Simulation summary

When V2MgO4 (No. 74) is calculated with DFT-PBE, the conventional cell volume (28 atoms) is 300.5 Å³.
We ran DFT-r2SCAN on TiLa2MgO6 (No. 12) and found that its unit cell volume (Z = 2) is 242.8 Å³ and its volume per atom is 12.14 Å³.
We ran DFT-r2SCAN on Sn6NiCo2 (No. 71) and found that its unit cell volume (18 atoms) is 350.8 Å³.
We ran LAK on BiRuSr2O6 (No. 225) (remark: not the ground state) and found that its conventional cell volume is 601.9 Å³, its number of formula units Z is 4 and its volume per atom is 15.05 Å³.
When Ga5CuSc3 (No. 189) is calculated with DFT-HSE06, the volume of the unit cell (9 atoms) is 154.8 Å³ and the volume per atom is 17.20 Å³.
When SnLiCsCl4 (No. 11) is calculated with r2SCAN+rVV10, the unit-cell volume is 396.3 Å³ and the number of formula units Z is 2.
When Na2MgBr2Cl2 (I4/mmm) is calculated with DFT-HSE06, the conventional cell volume (Z = 2) is 369.1 Å³.
We ran r2SCAN+rVV10 on AuPd2K3H7 (No. 10) and found that its unit cell volume is 180.7 Å³, its number of formula units Z is 1 and its volume per atom is 13.90 Å³.
When cotunnite-type CaF2 is calculated with DFT-PBEsol, the unit-cell volume is 146.3 Å³ and the number of atoms in the cell is 12.
We ran DFT (LDA) on HfVSi2 (Pmn21) and found that its volume of the conventional unit cell is 115.9 Å³ and its number of atoms in the cell is 8.
When HfSeS4 (No. 2) is calculated with r2SCAN+D3(BJ), the cell volume is 131.7 Å³, the number of formula units Z is 1 and the volume per atom is 21.95 Å³.
When monoclinic Al2Lu4O9 is calculated with DFT-r2SCAN, the volume of the unit cell is 774.0 Å³ and the number of formula units Z is 4.
When MgHo2Ge2 (No. 127) is calculated with DFT-r2SCAN, the volume of the unit cell (Z = 2) is 218.5 Å³ and the volume per atom is 21.85 Å³.
We ran DFT-PBEsol on Mo4GaC2P (P-6m2) and found that its volume of the conventional unit cell (8 atoms) is 102.2 Å³ and its volume per atom is 12.77 Å³.
When Ga2Zn2Sr3As2O5 (No. 139) is calculated with DFT-r2SCAN, the volume of the conventional unit cell is 431.8 Å³ and the number of formula units Z is 2.
We ran r2SCAN+D3(BJ) on W3ReS4Te4 (No. 6) and found that its unit cell volume is 261.2 Å³, its number of formula units Z is 1 and its volume per atom is 21.76 Å³.